Simulation summary

Formula & Symmetry & Method & Result \\
\hline
Pd$_2$RhCa$_8$ & Cm & DFT (r2SCAN) & electrons per atom (filled shells, Rh 4d) 9.1; band centre from the Fermi level (filled shells, Rh 4d) -1.85 eV; electrons per atom (filled shells, Pd 4d) 9.7; band centre from the Fermi level (filled shells, Pd 4d) -2.93 eV \\
C14H10N4O3 & P-1 & r²SCAN+rVV10 & electrons per atom (filled shells, N 2p) 3.0; band centre from the valence band top (filled shells, N 2p) -6.62 eV \\
RhSrLiF$_6$ & P312 & DFT (r2SCAN) & electrons per atom (filled shells, Rh 4d) 7.1; band centre from the valence band top (filled shells, Rh 4d) -1.76 eV; electrons per atom (filled shells, F 2p) 5.7; band centre from the valence band top (filled shells, F 2p) -4.16 eV \\
WNa$_2$O$_4$ & Fd-3m & DFT (r2SCAN) & electrons per atom (filled shells, W 5d) 3.2; band centre from the valence band top (filled shells, W 5d) -3.10 eV; electrons per atom (filled shells, O 2p) 4.9; band centre from the valence band top (filled shells, O 2p) -1.50 eV \\
Ti$_2$CeSr$_2$O$_7$ & I4/mmm & r²SCAN+U & electrons per atom (filled shells, Ce 5d) 1.1; band centre from the Fermi level (filled shells, Ce 5d) -6.15 eV; electrons per atom (filled shells, Ce 4f) 1.2; band centre from the Fermi level (filled shells, Ce 4f) -2.00 eV; electrons per atom (filled shells, Ti 3d) 2.0; band centre from the Fermi level (filled shells, Ti 3d) -5.55 eV \\
Zn$_7$Sr$_3$Ba$_2$ & P-62m & DFT (r2SCAN) & electrons per atom (filled shells, Ba 5p) 6.0; band centre from the Fermi level (filled shells, Ba 5p) -14.20 eV; electrons per atom (filled shells, Zn 3d) 10; band centre from the Fermi level (filled shells, Zn 3d) -7.32 eV \\
Ag$_3$TlNa$_2$Cl$_6$ & C2/m & r²SCAN+rVV10 & electrons per atom (filled shells, Tl 6s) 1.9; band centre from the valence band top (filled shells, Tl 6s) -3.99 eV; electrons per atom (filled shells, Tl 6p) 0.9; electrons per atom (filled shells, Ag 4d) 9.9; band centre from the valence band top (filled shells, Ag 4d) -2.31 eV; electrons per atom (filled shells, Cl 3p) 5.6 \\
In$_3$Pd$_2$La$_3$ & P-62m & DFT (r2SCAN) & electrons per atom (filled shells, La 5d) 2.1; band centre from the Fermi level (filled shells, La 5d) -2.10 eV; electrons per atom (filled shells, La 4f) 0.2; band centre from the Fermi level (filled shells, La 4f) -1.59 eV; electrons per atom (filled shells, Pd 4d) 9.2; band centre from the Fermi level (filled shells, Pd 4d) -3.25 eV \\
AuBaSbSe$_3$ & P2$_1$/m & r²SCAN+rVV10 & electrons per atom (filled shells, Ba 5p) 6.0; band centre from the valence band top (filled shells, Ba 5p) -13.30 eV; electrons per atom (filled shells, Au 5d) 9.7; band centre from the valence band top (filled shells, Au 5d) -3.68 eV; electrons per atom (filled shells, Sb 5s) 2.0; band centre from the valence band top (filled shells, Sb 5s) -8.58 eV \\
V2FeB2 & Immm & DFT (r2SCAN) & electrons per atom (filled shells, V 3d) 3.9; band centre from the Fermi level (filled shells, V 3d) -2.30 eV; electrons per atom (filled shells, Fe 3d) 6.7; band centre from the Fermi level (filled shells, Fe 3d) -2.90 eV; electrons per atom (filled shells, B 2p) 2.7; band centre from the Fermi level (filled shells, B 2p) -4.29 eV \\
LaYPdGa & Amm2 & DFT (r2SCAN) & electrons per atom (filled shells, Pd 4d) 9.2; band centre from the Fermi level (filled shells, Pd 4d) -3.43 eV; electrons per atom (filled shells, Ga 4s) 1.2; band centre from the Fermi level (filled shells, Ga 4s) -6.30 eV; electrons per atom (filled shells, Ga 4p) 2.4; band centre from the Fermi level (filled shells, Ga 4p) -1.68 eV \\
C24H18Cu2I2N4O3 & C2 & r²SCAN+rVV10 & electrons per atom (filled shells, C 2p) 2.6; band centre from the valence band top (filled shells, C 2p) -5.84 eV; electrons per atom (filled shells, O 2p) 4.5; band centre from the valence band top (filled shells, O 2p) -4.41 eV; electrons per atom (filled shells, I 5p) 5.5; band centre from the valence band top (filled shells, I 5p) -3.06 eV \\
PdMnHf$_4$ & P4/mmm & DFT (r2SCAN) & electrons per atom (filled shells, Hf 5d) 3.1; band centre from the Fermi level (filled shells, Hf 5d) -1.75 eV; electrons per atom (filled shells, Mn 3d) 5.5; band centre from the Fermi level (filled shells, Mn 3d) -2.90 eV; electrons per atom (filled shells, Pd 4d) 9.2; band centre from the Fermi level (filled shells, Pd 4d) -3.93 eV \\
ZnCuRhMn & I-4m2 & DFT (r2SCAN) & electrons per atom (filled shells, Mn 3d) 5.6; band centre from the Fermi level (filled shells, Mn 3d) -3.28 eV; electrons per atom (filled shells, Rh 4d) 8.7; band centre from the Fermi level (filled shells, Rh 4d) -2.76 eV; electrons per atom (filled shells, Cu 3d) 9.8; band centre from the Fermi level (filled shells, Cu 3d) -3.44 eV \\
Al$_4$CoFeY$_2$ & Amm2 & DFT (r2SCAN) & electrons per atom (filled shells, Al 3p) 2.3; band centre from the Fermi level (filled shells, Al 3p) -2.73 eV \\
CoCrTaTi & F-43m & DFT (r2SCAN) & electrons per atom (filled shells, Co 3d) 7.8; band centre from the Fermi level (filled shells, Co 3d) -2.51 eV \\